formula & symmetry & method & energy given off on taking up solid Mg [eV per Mg atom] & mass that the first step takes up as Mg [%] \\
\hline
PaNi₂OsBe₂ & No. 65 & r2SCAN meta-GGA & 0.00 & 0.0 \\